Computed values

| Compound | Space group | System | Method | Remark | Result |
|---|---|---|---|---|---|
| Al$_8$La$_3$Sr | P3m1, no. 156 | - | PBEsol | - | min. optical phonon freq. at Γ (imag. as negative) 88.46 cm^-1; ρ$_{ab}$ (phonon-limited, 300 K) 68.29 uOhm cm; c-axis resistivity due to electron-phonon scattering at 300 K 62.14 uOhm cm; EPC constant λ 0.523; mean free path l$_e$ of conduction electrons at 300 K 3.483 nm |
| TaMo3Se7Te | P3m1 | at 1.5 GPa | r2SCAN+D3(BJ) | - | min. optical phonon freq. at Γ (imag. as negative) 19.02 cm^-1 |
| AuBaP | I4$_1$md, no. 109 | - | r2SCAN | - | min. optical phonon freq. at Γ (imag. as negative) 51.27 cm^-1 |
| Sn$_2$Ge$_2$SSe$_2$Te | Pmm2, no. 25 | - | PET-MAD-S 1.6 (machine-learned potential) | - | min. optical phonon freq. at Γ (imag. as negative) -133.6 cm^-1 |
| Pt$_3$Ta | Pm-3m, no. 221 | - | PBEsol | - | min. optical phonon freq. at Γ (imag. as negative) 104.1 cm^-1; EPC constant λ 0.891; mean free path l$_e$ of conduction electrons at 300 K 1.684 nm |
| HgMg$_3$S$_3$Te | Pmm2, no. 25 | - | PET-MAD-S 1.6 (machine-learned potential) | - | min. optical phonon freq. at Γ (imag. as negative) 33.39 cm^-1 |
| PbNa$_2$GeCl$_6$ | R3, no. 146 | - | PBEsol | - | min. optical phonon freq. at Γ (imag. as negative) 56.08 cm^-1; ⟨ε$_∞$⟩ 3.904; zero-frequency electronic refractive index (directional average) 1.976 |
| SnCd$_3$Se$_2$Te$_2$ | Fmm2, no. 42 | - | HSE06 | - | min. optical phonon freq. at Γ (imag. as negative) 20.23 cm^-1 |
| L12 Pd$_3$Ti | - | +3% [111] uniaxial strain | HSE06 | - | min. optical phonon freq. at Γ (imag. as negative) 93.33 cm^-1 |
| SnZn$_2$GeSb$_4$ | I-4, no. 82 | - | r2SCAN | - | min. optical phonon freq. at Γ (imag. as negative) 51.68 cm^-1 |
| AuTa | Cmcm, no. 63 | - | PET-OMat-S (machine-learned potential) | - | min. optical phonon freq. at Γ (imag. as negative) 54.90 cm^-1 |
| MgPt$_5$ | P4/mmm, no. 123 | in the Pt$_5$Ag lattice | HSE06 | - | min. optical phonon freq. at Γ (imag. as negative) 44.87 cm^-1 |
| Pb$_8$S$_3$SeTe$_4$ | R-3m, no. 166 | - | PBEsol | - | min. optical phonon freq. at Γ (imag. as negative) 28.79 cm^-1; mean κ$_{lat}$ (T = 300 K) 1.198 W/m-K; phonon thermal conductivity perpendicular to the c-axis at 300 K 1.095 W/m-K; lattice thermal conductivity parallel to c (300 K) 1.402 W/m-K; average lattice thermal conductivity of the isotopically pure crystal at 300 K 1.200 W/m-K |
| SnMnBaSb | Cmcm, no. 63 | - | PBEsol | - | min. optical phonon freq. at Γ (imag. as negative) 43.63 cm^-1 |
| L12 Ni$_3$Mn | - | -1% [001] uniaxial strain | HISS | doubtful: the run may have ended in a false, metastable or unconverged electronic or spin state | min. optical phonon freq. at Γ (imag. as negative) 205.7 cm^-1 |
| Ga$_2$CaSiN$_4$ | I-42m, no. 121 | under 12 GPa | r2SCAN | - | min. optical phonon freq. at Γ (imag. as negative) 206.2 cm^-1; ⟨ε$_∞$⟩ 5.369; zero-frequency electronic refractive index (directional average) 2.317; extraordinary minus ordinary refractive index -0.085 |
| Al$_3$ZnSc$_2$ | R-3m, no. 166 | (0001) in-plane biaxial strain of +1.5% | r2SCAN | - | min. optical phonon freq. at Γ (imag. as negative) 117.8 cm^-1 |
| In$_3$Sc$_6$PN$_2$ | C2/m, no. 12 | - | PET-OMat-S (machine-learned potential) | - | min. optical phonon freq. at Γ (imag. as negative) 78.60 cm^-1 |
| GaB$_2$ | P6/mmm, no. 191 | in the AlB$_2$ lattice | HSE06 | - | min. optical phonon freq. at Γ (imag. as negative) 188.4 cm^-1 |
| ordered Mg$_{0.75}$Cd$_{0.25}$O | Pmmm, no. 47 | - | r2SCAN | - | min. optical phonon freq. at Γ (imag. as negative) 123.5 cm^-1; ⟨ε$_∞$⟩ 3.572; zero-frequency electronic refractive index (directional average) 1.890 |
| Bi2S2Te | I4/mmm | - | SevenNet-0 (machine-learned potential) | - | min. optical phonon freq. at Γ (imag. as negative) -29.29 cm^-1 |
| Ga$_2$CuRh$_4$Y | P4/mmm, no. 123 | - | PBEsol | - | min. optical phonon freq. at Γ (imag. as negative) 96.76 cm^-1; ρ$_{ab}$ (phonon-limited, 300 K) 13.99 uOhm cm; c-axis resistivity due to electron-phonon scattering at 300 K 18.45 uOhm cm; EPC constant λ 0.163; mean free path l$_e$ of conduction electrons at 300 K 12.46 nm |
| InGa$_3$BBi$_5$ | R3m, no. 160 | in the InGa$_3$BSb$_5$ lattice | r2SCAN | - | min. optical phonon freq. at Γ (imag. as negative) 11.08 cm^-1 |
| Zn$_2$Hg$_2$Se$_3$Te | P-4m2, no. 115 | - | WC | - | min. optical phonon freq. at Γ (imag. as negative) 13.98 cm^-1 |